DFT results

With PBEsol, we obtain for Zr2S (space group No. 58) a total magnetic moment of 0.00 μB per formula unit.
Calculations on Ti4CN3 (space group No. 139) with r2SCAN-L yield a total magnetic moment of 0.00 μB per formula unit.
Calculations on K(AsF6)Kr2 (space group No. 225) with r2SCAN yield a total magnetic moment of 0.00 μB per formula unit.
Calculations on LaMoO3 (space group No. 167) with r2SCAN+U yield a total magnetic moment of 0.00 μB per formula unit.
With r2SCAN, we obtain for TaCu3Po4 (space group No. 111) a total magnetic moment of 0.00 μB per formula unit.
Calculations on Ac4Si3 (space group No. 220) with HSE06 yield a total magnetic moment of 0.00 μB per formula unit.
With r2SCAN, we obtain for Sr3Sc(BO3)3 (space group No. 148) a total magnetic moment of 0.00 μB per formula unit.
With r2SCAN, we obtain for Mg2SiS4 (space group No. 227) a total magnetic moment of 0.00 μB per formula unit.
With r2SCAN, we obtain for KTeO2F (space group No. 8) a total magnetic moment of 0.00 μB per formula unit.
With r2SCAN, we obtain for beryllium polyphosphate (space group No. 122) a total magnetic moment of 0.00 μB per formula unit.
With r2SCAN+rVV10, we obtain for silicon ditelluride (space group No. 21) a total magnetic moment of 0.00 μB per formula unit.
Calculations on HgMnF4 (space group No. 109) with r2SCAN+U yield a total magnetic moment of 0.00 μB per formula unit.
Calculations on RbInPu2Br8 (space group No. 10) with r2SCAN+rVV10 yield a total magnetic moment of 0.00 μB per formula unit.
With r2SCAN, we obtain for NbMn (space group No. 221) a total magnetic moment of 0.00 μB per formula unit.
Calculations on Fe4Pt4NiPd3 (space group P1) with PBE (remark: another spin order may be lower) yield a total magnetic moment of 15.11 μB per formula unit.
With HSEsol, we obtain for AgHg2InSe4 (space group No. 8) a total magnetic moment of 0.00 μB per formula unit.